Calculated properties

compound, space group, theory, total energy with respect to the Pnma structure [meV atom⁻¹]
FeAl, Pm-3m, MACE-MPA-0 (machine-learned potential), -71.24